Simulation summary

According to PET-OMat-S (machine-learned potential), Ti6AlSiC4 in P-6m2 has a unit cell volume (Z = 1) of 149.3 Å³. At the DFT (LDA) level, In5GaN6 in P2/m shows a unit cell volume of 143.0 Å³, a number of atoms in the cell of 12 and a volume per atom of 11.92 Å³. At the DFT-PBEsol level, Cs2LiCdF6 in I4/mmm shows a unit cell volume (20 atoms) of 322.9 Å³ and a volume per atom of 16.14 Å³. At the DFT-r2SCAN level, Sc14HfNb in Amm2 shows a unit cell volume (32 atoms) of 772.5 Å³ and a volume per atom of 24.14 Å³. According to PET-OMat-S (machine-learned potential), tetragonal BaTiO3 has a unit cell volume of 67.65 Å³, a number of formula units Z of 1 and a volume per atom of 13.53 Å³. At the DFT-r2SCAN level, SrMgSbH in P3m1 shows a unit cell volume (4 atoms) of 94.52 Å³. At the SevenNet-l3i5+D3(BJ) (machine-learned potential) level, C16H15 in P-1 shows a unit cell volume of 534.3 Å³ and a number of formula units Z of 2. At the DFT-PBEsol level, ZrTaSi in P-62m shows a unit cell volume of 157.8 Å³, a number of formula units Z of 3 and a volume per atom of 17.54 Å³. According to DFT-r2SCAN, Cu6CoSnS8 in F-43m has a unit cell volume (64 atoms) of 1165 Å³. At the WC level, Cs2PtC2 in P-3m1 shows a unit cell volume (Z = 1) of 138.3 Å³. According to DFT (LDA), SrIrSi in P4/nmm (remark: doubtful: it relaxed to a cell whose proportions differ from the given one's by over 8%) has a unit cell volume (6 atoms) of 132.8 Å³ and a volume per atom of 22.13 Å³. At the SevenNet-0 (machine-learned potential) level, TiAl3-type TaPd3 shows a unit cell volume (Z = 2) of 125.0 Å³. At the PW91 level, CdCo3O4 in P3m1 (remark: not the ground state) shows a unit cell volume of 101.3 Å³ and a number of formula units Z of 1. According to SevenNet-l3i5+D3(BJ) (machine-learned potential), ordered Na1.5Li0.5Se in P-4m2 has a unit cell volume (6 atoms) of 139.8 Å³. According to DFT-r2SCAN, Ni2Ru3 in R-3m has a unit cell volume (hexagonal axes, Z = 3) of 187.6 Å³. At the SevenNet-l3i5 (machine-learned potential) level, Sr2Sc2CAs2 in P-6m2 shows a unit cell volume of 174.8 Å³ and a number of atoms in the cell of 7. At the r²SCANh level, Ag2CdSiTe4 in I-42m shows a unit cell volume of 503.0 Å³ and a number of atoms in the cell of 16. At the r²SCAN+rVV10 level, NaYSnTe3 in C2/m shows a unit cell volume of 754.1 Å³, a number of atoms in the cell of 24 and a volume per atom of 31.42 Å³. At the r²SCAN+rVV10 level, SrPtAs in P63/mmc shows a unit cell volume (Z = 2) of 139.9 Å³ and a volume per atom of 23.32 Å³. According to rVV10+SOC, CsY2TlSe4 in P-6m2 has a unit cell volume (Z = 1) of 248.2 Å³. According to r²SCAN+rVV10, Cs2Al2SiAs4 in Ibam has a unit cell volume of 1010 Å³ and a number of atoms in the cell of 36. According to DFT-PBE, CuGeAlAs2 in Pmmm has a unit cell volume of 101.9 Å³ and a number of formula units Z of 1. According to PET-OMAD-S+D3(BJ) (machine-learned potential), Al2Se2Te in I41md has a unit cell volume of 523.8 Å³ and a number of atoms in the cell of 20. At the LAK level, NbN in Fm-3m (remark: doubtful: the pseudopotential, basis or grid may have caused an error) shows a unit cell volume of 90.83 Å³, a number of atoms in the cell of 8 and a volume per atom of 11.35 Å³.